Within r²SCAN+rVV10 shifted to the HSE06 gap, WMo2Te2Se4 (space group P3m1) is found to have a calculated onset energy in excess of the band gap Eg of 0.67 eV, an absorption threshold for vertical transitions at α = 10 μm⁻¹ of 1.68 eV, an absorption coefficient at 589 nm from direct transitions of 28 per μm and an ideal solar cell efficiency η (thickness L = 0.5 μm, direct absorption) of 15.7 %.
Ca2Rh2GeSi (space group P4mm) was studied in r2SCAN, where its calculated E_gap equals 0.00 eV.